Simulation summary

ordered Sr0.5Ca0.5HfO3 (Pmc2_1) | DFT-r2SCAN | D_calc: 7.31 g/cc | cohesive energy per atom: 7.01 eV/atom
MgZrN2 (R-3m) | DFT-r2SCAN | D_calc: 5.21 g/cc | energy above the lowest-energy combination of other phases: 12 meV atom⁻¹ | cohesive energy per atom: 5.84 eV/atom
In2ZrS5 (P-3m1) | r2SCAN+rVV10 | D_calc: 4.40 g/cc | energy above the lowest-energy combination of other phases: 27 meV atom⁻¹ | cohesive energy per atom: 4.46 eV/atom
CaRh2P2 (I4/mmm) | revTPSS | D_calc: 6.66 g/cc | N(EF): 0.65 per eV per atom
InAsTe3 (P21/c) | r2SCAN+rVV10 | D_calc: 5.34 g/cc | energy above the lowest-energy combination of other phases: 129 meV atom⁻¹ | cohesive energy per atom: 2.73 eV/atom
LaYC2 (Pmn21) | DFT-PBEsol | D_calc: 5.20 g/cc | energy above the lowest-energy combination of other phases: 52 meV atom⁻¹ | N(EF): 0.57 per eV per atom
amorphous In0.5Ga0.28Zr0.22Ox | r2SCAN+rVV10 (remark: a learned potential made the glass) | material density: 6.200 g/cc | elastic modulus: 114.618 GPa | average cation coordination number: 5.558 | avg. bond length: 2.095 Å | energy of formation: -2.304 eV/atom
Ta2V3Ge (R-3m) | DFT-r2SCAN | D_calc: 10.88 g/cc | energy above the lowest-energy combination of other phases: 31 meV atom⁻¹ | cohesive energy per atom: 5.91 eV/atom | N(EF): 0.84 per eV per atom
MnAu6Zn (C2/m) | DFT-r2SCAN | D_calc: 16.1 g/cc
Mg4TeSe3 (Pmn21) | r2SCAN+rVV10 | D_calc: 3.46 g/cc | energy above the lowest-energy combination of other phases: 22 meV atom⁻¹ | cohesive energy per atom: 3.57 eV/atom
amorphous Hf0.56Al0.3Si0.14Ox | r2SCAN+rVV10 (remark: a learned potential made the glass) | material density: 6.889 g/cc | elastic modulus: 138 GPa | average cation coordination number: 5.57 | avg. bond length: 1.985 Å | energy of formation: -3.46 eV/atom
Rh3B2 (R-3c) | DFT-r2SCAN | D_calc: 9.96 g/cc | energy above the lowest-energy combination of other phases: 48 meV atom⁻¹ | cohesive energy per atom: 6.07 eV/atom | N(EF): 0.67 per eV per atom
Cu7Zn5 (P-1) | DFT-r2SCAN | D_calc: 8.70 g/cc | energy above the lowest-energy combination of other phases: 10 meV atom⁻¹ | cohesive energy per atom: 2.97 eV/atom | N(EF): 0.25 per eV per atom
Rb4Ir4Pt4Ge3SiAs4 (P4mm) | DFT-r2SCAN | D_calc: 8.69 g/cc | energy above the lowest-energy combination of other phases: 61 meV atom⁻¹ | cohesive energy per atom: 4.60 eV/atom | N(EF): 0.39 per eV per atom
AlWOF5 (I4/m) | r2SCAN+U | D_calc: 5.04 g/cc
NbCrSi (P-62m) | DFT-r2SCAN | D_calc: 6.52 g/cc | energy above the lowest-energy combination of other phases: 29 meV atom⁻¹ | cohesive energy per atom: 5.33 eV/atom | N(EF): 0.48 per eV per atom [expt.: density 6.6 g/cm³ (Fe2P type, direct density measurement)]
amorphous Sb–Te–Se (35 at.% Sb, 27 at.% Te and 38 at.% Se) | r2SCAN+rVV10 (remark: a learned potential made the glass) | material density: 5.51 g/cc
Mg8ZnN6 (Fmmm) | DFT-r2SCAN | D_calc: 2.33 g/cc | energy above the lowest-energy combination of other phases: 145 meV atom⁻¹ | cohesive energy per atom: 3.62 eV/atom
Ti3TaC4 (I4/mmm) | DFT-r2SCAN | D_calc: 7.44 g/cc | energy above the lowest-energy combination of other phases: -3 meV atom⁻¹ | cohesive energy per atom: 7.53 eV/atom | N(EF): 0.22 per eV per atom
amorphous tungsten-titanium (70 at.% W and 30 at.% Ti) | DFT-r2SCAN (remark: a learned potential made the glass) | material density: 14.355 g/cc | average coordination number: 12.865 | avg. bond length: 2.888 Å | energy of formation: 0.269 eV/atom
Ag7Cd (Fm-3m) | DFT-r2SCAN | D_calc: 10.22 g/cc | energy above the lowest-energy combination of other phases: 4 meV atom⁻¹ | cohesive energy per atom: 2.66 eV/atom | N(EF): 0.31 per eV per atom
SbAsF8 (P21/m) | r2SCAN+rVV10 | D_calc: 3.91 g/cc
Y2AlSi2 (P4/mbm) | DFT-r2SCAN | D_calc: 4.28 g/cc | energy above the lowest-energy combination of other phases: 9 meV atom⁻¹ | cohesive energy per atom: 5.00 eV/atom | N(EF): 0.28 per eV per atom
Mg2Pd6Pt (P4_2/mnm) | DFT-r2SCAN | D_calc: 10.72 g/cc | energy above the lowest-energy combination of other phases: 4 meV atom⁻¹ | cohesive energy per atom: 4.19 eV/atom | N(EF): 0.87 per eV per atom
Ti3Nb2Mn6Al (P-3m1) | DFT-r2SCAN | D_calc: 6.45 g/cc | cohesive energy per atom: 4.29 eV/atom | N(EF): 0.56 per eV per atom
MgAl3 (R-3m) | DFT-PBEsol | D_calc: 2.48 g/cc | energy above the lowest-energy combination of other phases: 36 meV atom⁻¹ | N(EF): 0.42 per eV per atom
Ti3ZnN (Cmcm) | r2SCAN+rVV10 | D_calc: 5.53 g/cc | energy above the lowest-energy combination of other phases: -26 meV atom⁻¹ | cohesive energy per atom: 5.28 eV/atom | N(EF): 0.66 per eV per atom
TiRh2Cu (P4/mmm) | DFT-r2SCAN | D_calc: 9.80 g/cc | energy above the lowest-energy combination of other phases: 10 meV atom⁻¹ | cohesive energy per atom: 5.44 eV/atom | N(EF): 0.96 per eV per atom
Ba7Nb4MoO20 (P3m1) | DFT-r2SCAN | D_calc: 5.84 g/cc
AgGaP2Se4S2 (C2) | r2SCAN+D3(BJ) | D_calc: 4.552 g/cc | average nearest-neighbor distance: 2.225 Å | lattice parameter along the a axis: 6.240 Å | b: 10.87 Å | lattice parameter c: 6.961 Å | lattice parameter β (conventional cell): 106.8 degrees
In2ZrSe3 (P2_1/m) | DFT-r2SCAN | D_calc: 5.41 g/cc | cohesive energy per atom: 3.99 eV/atom
YSiGe (I-4m2), periodic 1/1 multilayer | DFT-r2SCAN | D_calc: 5.135 g/cc | average nearest-neighbor distance: 2.623 Å | lattice parameter along the a axis: 3.941 Å | lattice parameter c: 15.79 Å | average distance from Si to its 3 nearest neighbors: 2.412 Å | average distance from Ge to its 3 nearest neighbors: 2.512 Å